PrBi8Fe7(BO3)16 [R-3] by r2SCAN+U => unit cell volume (hexagonal axes, Z = 3) 2671 Å³, volume per atom 11.13 Å³
AgCu₂Zn₃ [P4/mmm] by r2SCAN+SOC => unit cell volume (6 atoms) 80.84 Å³
silver ferrite [R-3m] by GGA-PBEsol => volume of the unit cell (hexagonal axes, Z = 3) 129.7 Å³
TaWZr₂C₄ [P2/m] by PET-OMat-S (machine-learned potential) => unit cell volume (Z = 1) 94.34 Å³
Ta₃GaSi [Pmc2₁] by r²SCAN => conventional cell volume (Z = 2) 160.1 Å³
ZrTiRh [P4/nmm] by HSE03 => conventional cell volume (Z = 2) 102.6 Å³
V₆MoRu [P4/mmm] by r²SCAN => cell volume V (Z = 1) 107.5 Å³, volume per atom 13.44 Å³
SnSi₃C₂Ge₂ [P3m1] by PET-OMAD-S (machine-learned potential) => volume of the conventional unit cell (8 atoms) 133.9 Å³, volume per atom 16.74 Å³
B-type Sc2O3 [C2/m] by GGA-PBEsol => unit-cell volume (30 atoms) 329.0 Å³, volume per atom 10.97 Å³
aluminum diboride [P6/mmm] by PW91 => unit cell volume 26.20 Å³, number of atoms in the cell 3
LaPd₂Al [P6₃/mmc] by SevenNet-l3i5 (machine-learned potential) => unit-cell volume 167.4 Å³, number of formula units Z 2
Sc₂MoO₆ [P4₂/mnm] by r2SCANh => volume of the conventional unit cell (Z = 2) 208.6 Å³
La₂AgSi [P2₁/m] by PET-MAD-S 1.6 (machine-learned potential) => unit cell volume (Z = 2) 219.9 Å³
zinc-blende cadmium telluride by MACE-MPA-0 (machine-learned potential) => unit cell volume (Z = 4) 294.5 Å³
lithium nitride [Pm-3m] by GGA-PBEsol => cell volume V (Z = 1) 57.34 Å³
FeNi₆B₃ [P6₃mc] by GGA-PBEsol => unit-cell volume (20 atoms) 178.4 Å³, volume per atom 8.920 Å³